DFT results

Task: estimate the HSE06 hybrid DFT result for the monoclinic Cs2PbZn2S4(010) surface (C2/m) (4.0-Å-thick slab).
Answer: calculated minimum direct band gap 3.009 eV

Task: estimate the r2SCAN+rVV10 result for the rhombohedral PtTe(0001)/zircon-type ZrSiO4(100) interface (remark: this method failed a lab check: work of separation).
Answer: interface separation energy 0.37 J m⁻²

Experimentally, undoped BeO (P63mc) has a band gap of 10.5 eV.
Q: What does HSE06 hybrid DFT give for a zinc atom occupying a beryllium lattice site in wurtzite BeO (1 in every 36 substituted)?
A: The calculated widest gap in the density of states around EF is 8.789 eV and the calculated occupied-unoccupied gap is 8.789 eV.

Task: estimate the HSE06 + spin-orbit coupling result for electron carriers in wurtsalt ZnZrN2.
Answer: maximum PF/τ at room temperature 59 ×10¹⁰ W/(m K² s), maximum PF/τ at 600 K 100 ×10¹⁰ W/(m K² s) and maximum PF/τ at 900 K 130 ×10¹⁰ W/(m K² s)

Q: What does r2SCAN with HSE06 band edges give for a silicon antisite on the selenium site in tetragonal Ga2SiSe (I-42d) (at the allowed chemical potentials that minimize its formation energy)?
A: The formation energy (charge 0, Fermi level at VBM) is 1.80 eV, the formation energy (charge -1, Fermi level at VBM) is 2.02 eV and the formation energy (charge -2, Fermi level at VBM) is 2.55 eV.

Task: estimate the r2SCAN meta-GGA result for La3Cu3Al8 (Immm).
Answer: electron occupation of the 5d subshell per lanthanum atom 2.4, occupied La 5d band center relative to the Fermi level -2.12 eV, electron occupation of the 4f subshell per lanthanum atom 0.1, occupied La 4f band center relative to the Fermi level -1.80 eV, electron occupation of the 3d subshell per copper atom 9.7 and occupied Cu 3d band center relative to the Fermi level -3.44 eV

Q: What does r2SCAN with HSE06 band edges give for hydrogen in an interstitial position in orthorhombic Sr2PO3N (Pnma) (at the allowed chemical potentials that minimize its formation energy)?
A: The ΔHf (EF = E_VBM + Eg/2) is 1.23 eV.

Q: What does r2SCAN+rVV10 give for tetragonal CsLiMgPo2 (I-4m2)?
A: The V/N is 35 Å3/atom.

Task: estimate the HSE06 hybrid DFT result for orthorhombic ordered W0.25Mo0.75Se2 (Imm2).
Answer: calculated widest gap in the density of states around EF 1.399 eV and calculated occupied-unoccupied gap 1.399 eV

Q: What does r2SCAN meta-GGA give for Cr2SbS2 (P21/m)?
A: The principal EFG component Vzz at the Sb site is -23.5 ×10²¹ V/m², the electric field gradient asymmetry η at the antimony nucleus is 0.08, the modulus of the antimony nuclear quadrupole coupling e²Qq/h is 308 MHz and the Sb NQR frequency ν_NQR (highest line) is 92.3 MHz.

Q: What does HSE06 hybrid DFT give for O on N's site next to interstitial F in wurtzite GaN (P63mc) (remark: O_N–F_i(+2) can rearrange into a lower defect)?
A: The metastable (2+/+) double donor level above the valence band is 0.22 eV and the metastable (2+/+) double donor level below the conduction band is 2.98 eV.

Task: estimate the r2SCAN meta-GGA result for tetragonal Nb2MoZn (P4/mmm) (under uniaxial strain of -2.25% in the [110] direction, other dimensions fixed).
Answer: min. optical phonon freq. at Γ (imag. as negative) 138.2 cm⁻¹

Task: estimate the r2SCAN meta-GGA result for hexagonal Ti2NbZn6 (P6/mmm).
Answer: calculated band gap Eg 0.0 eV

Q: What does r2SCAN meta-GGA give for Ca2Ni3RhP4 (P-4m2)?
A: The dNN(Ni–P) is 2.26 Å, the dNN(Rh–P) is 2.38 Å and the dNN(Ca–P) is 3.00 Å.

Task: estimate the r2SCAN meta-GGA result for Cu2ZrSi (Cmcm).
Answer: single-crystal elastic constant C44 70.2 GPa, single-crystal elastic constant C55 112 GPa and single-crystal elastic constant C66 31.5 GPa

Task: estimate the HSE06 hybrid DFT result for monoclinic CaCuCrS3 (P21/m).
Answer: calculated min. direct gap 1.45 eV